Computed values

AuCu3-type In₃Sc (space group Pm-3m) / WC / unit-cell volume: 88.91 Å³ / number of atoms in the cell: 4 / volume per atom: 22.23 Å³